Task: estimate the r²SCAN result for monoclinic LaBiO₂S [P2₁/m].
Answer: electron mass (along b) 0.65 m_e, electron mass (at 4° from [10−1]) 0.71 m_e and electron mass (at 14° from [101]) 4.3 m_e

Q: What does r²SCAN give for cubic ScPdZnGa [F4̄3m]?
A: The interband ε2 (3 eV) is 10 and the interband ε2 (5 eV) is 11.

Task: estimate the r²SCAN+rVV10 result for Zn2Sn2As3P [C2] (at 600 K).
Answer: lattice thermal conductivity 8.3 W/(m K), isotopically pure lattice thermal conductivity 8.4 W/(m K), lattice thermal conductivity in 100 nm grains 3.8 W/(m K), lattice thermal diffusivity 5.0 mm²/s, isochoric heat capacity 1.68 MJ/(m³ K) and heat capacity weighted anharmonic linewidth percent of frequency 2.5

Q: What does r²SCAN+U give for rhombohedral CoMoF₆ [R3̄]?
A: The energy above hull is 0.0 meV/atom and the density is 4.19 g/cm³.

Task: estimate the r²SCAN result for rhombohedral PdPt₂Au [R3̄m].
Answer: plasma frequency 6.48 eV, rms Fermi velocity 4.80 ×10⁵ m/s, resistivity times mean free path 6.62 ×10⁻¹⁶ Ω m², lowest plasma frequency 5.27 eV, highest plasma frequency 7.00 eV and resistivity times mean free path along best axis 5.71 ×10⁻¹⁶ Ω m²

Q: What does HSE06, on the structure from r²SCAN+U give for MoO(PO4) [Cc]?
A: The electronic permittivity is 3.61.

Task: estimate the RPBE result for cubic ordered Ga₀.₂₅Al₀.₇₅P [P4̄3m].
Answer: adsorption energy of H by RPBE 0.42 eV

Q: What does r²SCAN give for tetragonal Fe₂Ni₉Sb [P4/mmm]?
A: The magnetic moment is 0.00 μB per atom.

Task: estimate the HSE06+BSE result for trigonal ScHfTaO₆ [P3̄1c] (-2.25% biaxial strain in the (0001) plane, other dimensions held).
Answer: binding energy of the lowest direct exciton 0.568 eV, energy of the lowest bright exciton 4.928 eV and refractive index at 589 nm with excitons 2.254

Q: What does r²SCAN give for hexagonal Zr₅Pb₃Te [P6₃/mcm]?
A: The mean interband ε2 from 800 to 2500 nm is 38.

Q: What does r²SCAN give for tetragonal Sc₅Ru₄Pb [P4/mmm]?
A: The mean interband ε2 from 800 to 2500 nm is 40.

Task: estimate the r²SCAN+rVV10 result for AgMnTe2 [P21/m].
Answer: shear modulus 13.5 GPa, Young's modulus 36.4 GPa, Poisson ratio 0.35, density 6.67 g/cm³, hydrostatic bulk modulus 38.2 GPa and universal anisotropy index 1.2